Sr$_{2}$IrAgN in #123 / DFT-r2SCAN / ΔE$_{f}$: -0.58 eV per atom